Calculated properties

Compound  Symmetry  Case  Theory  Result
BaCa6Mg6  Immm, No. 71  -  r2SCAN meta-GGA  mean Bader basin volume (Ba) 37.7 Å³; mean Bader basin volume (Ca) 21.1 Å³; mean Bader basin volume (Mg) 46.8 Å³
FeRh2Ir5  I4/mmm, No. 139  -  r2SCAN meta-GGA  states at the Fermi level per eV per atom of its element (Fe 3d) 0.46; states at the Fermi level per eV per atom of its element (Rh 4d) 0.97; states at the Fermi level per eV per atom of its element (Ir 5d) 0.83
PbTa2O6  P4/mmm, No. 123  -  DFT-LDA  formation energy -2.8 eV/atom
ScTiAg  P4/nmm, No. 129  -  HISS  calculated band gap 0.0 eV
alpha-AgSbS2  C2/c  S on Sb's site, in the growth that favours it most  r2SCAN with HSE06 band edges  formation energy with Fermi level at valence band top (charge +1) 0.30 eV; formation energy with Fermi level at valence band top (charge 0) 1.08 eV; formation energy with Fermi level at valence band top (charge -1) 1.93 eV
Ag3SbF8  C222  -  r2SCAN+SOC  valence spin splitting 15 meV; conduction spin splitting 0.00 meV
Cs2TeCl4Br2  I4/mmm, No. 139  -  r2SCAN+D3(BJ)-ATM  mean electronic relative permittivity 3.428; long-wavelength refractive index (mean over directions) 1.852; birefringence (extraordinary less ordinary index) 0.095
Li2SiS3  Cmc21  at 2 GPa  DFT (PBEsol)  volume 18 Å³/atom
kesterite Cu2ZnSnSe4  I-4  Cu 2p core level, reference: copper, in space group 225  r2SCAN meta-GGA  binding energy from the valence band top 932.13 eV; binding energy shift -0.57 eV; initial state part of the shift -1.31 eV; screening part of the shift 0.74 eV
Zr2Al4C5  R-3m, No. 166  carbon self-interstitial  r2SCAN meta-GGA  volume that one added C atom takes up 4.2 Å³; change of the cell's net moment with one C atom added 0.00 μB
TaCuGa  Amm2, No. 38  -  r2SCAN meta-GGA  states at the Fermi level 0.34 per eV per atom
FrY(BH4)4  I41/a  -  r2SCAN+SOC  valence spin splitting 0.00 meV; valence spin splitting coefficient α 0.00 eV Å; conduction spin splitting 0.00 meV; conduction spin splitting coefficient α 0.00 eV Å